orthorhombic Ba10Mg2Al2RuTa2W3O30 (Immm, No. 71) | r2SCAN+U | magnetic moment: 0.00 μB per formula unit
cubic Cs2HgTiCl6 (Fm-3m, No. 225) | r2SCAN+rVV10 | magnetic moment: 0.00 μB per formula unit
stannite Cu2HgGeS4 | HSE06 hybrid DFT | magnetic moment: 0.00 μB per formula unit
hexagonal Mn5Si3 (P63/mcm) | r2SCAN+rVV10 | magnetic moment: 13.95 μB per formula unit
monoclinic Ni4Zn3Ge (C2/m, No. 12) | r2SCAN meta-GGA | magnetic moment: 0.00 μB per formula unit
orthorhombic triiron boride (Pnma, No. 62) | DFT (PBEsol) | magnetic moment: 4.93 μB per formula unit
triclinic CuSnF6 (P-1, No. 2) | r2SCAN meta-GGA (remark: the magnetic order is undecided) | magnetic moment: 1.00 μB per formula unit
cubic Ti4Co2N (Fd-3m, No. 227) | r2SCAN meta-GGA | magnetic moment: 0.00 μB per formula unit
tetragonal Fe3Ni4Ga (P4/mmm, No. 123) | r2SCAN meta-GGA | magnetic moment: 11.18 μB per formula unit
LaFeOsSi2 (I-4m2) | r2SCAN meta-GGA | magnetic moment: 0.00 μB per formula unit
tetragonal LaNpO2I2 (P4mm, No. 99) | r2SCAN+rVV10 | magnetic moment: 0.00 μB per formula unit
Fe2RuCo3Ni6 (Cm) | DFT (PBEsol) (remark: another spin order may be lower) | magnetic moment: 11.84 μB per formula unit
cubic Ba2CePtO6 (Fm-3m, No. 225) | r2SCAN meta-GGA | magnetic moment: 0.00 μB per formula unit
hexagonal Y2CrCoO6 (P-6m2, No. 187) | DFT (PBE) (remark: another spin order may be lower) | magnetic moment: 4.61 μB per formula unit
rhombohedral Ca2MnI6 (R-3, No. 148) | r2SCAN+U+rVV10 | magnetic moment: 0.00 μB per formula unit
trigonal Pd2GeTe6 (P-3m1, No. 164) | r2SCAN meta-GGA | magnetic moment: 0.00 μB per formula unit
monoclinic Cu5Co2Ni5 (C2/m, No. 12) | r2SCAN meta-GGA (remark: another spin order may be lower) | magnetic moment: 6.45 μB per formula unit
trigonal BaMnTcO6 (P312, No. 149) | r2SCAN+U | magnetic moment: 0.00 μB per formula unit
ZrFeGe3 (Pbcm) | r2SCAN meta-GGA | magnetic moment: 0.00 μB per formula unit
LiV2O4 (Imma) | r2SCAN meta-GGA (remark: other calculations of this phase find no net moment) | magnetic moment: 3.00 μB per formula unit
monoclinic NaLiI3 (C2/m, No. 12) | r2SCAN+rVV10 | magnetic moment: 0.00 μB per formula unit
CaYbZn2In2 (P-3m1) | r2SCAN meta-GGA | magnetic moment: 0.00 μB per formula unit
trigonal WTiS3Te (P3m1, No. 156) | r2SCAN+rVV10 | magnetic moment: 0.16 μB per formula unit
monoclinic TaIBr2F6 (C2, No. 5) | r2SCAN+D4 | magnetic moment: 0.00 μB per formula unit
UPb2 (Cmmm) | HSE06 hybrid DFT (remark: another spin order may be lower) | magnetic moment: 2.99 μB per formula unit
α-bismuth telluride | r2SCAN meta-GGA | magnetic moment: 0.00 μB per formula unit
LaTaC2 (Pnma) | r2SCAN meta-GGA | magnetic moment: 0.00 μB per formula unit
Fe3Al2Si3 (P-1) | r2SCAN+rVV10 | magnetic moment: 0.00 μB per formula unit
Mn3Al2Si (Cmmm) | DFT (PBEsol) (remark: another spin order may be lower) | magnetic moment: 6.06 μB per formula unit
SrCaF4 (P4/mmm) | r2SCAN+rVV10 | magnetic moment: 0.00 μB per formula unit
rhombohedral calcium ferrite (R3m, No. 160) | r2SCAN meta-GGA | magnetic moment: 5.00 μB per formula unit
Pb2HfGeO6 (R3) | r2SCAN+rVV10 | magnetic moment: 0.00 μB per formula unit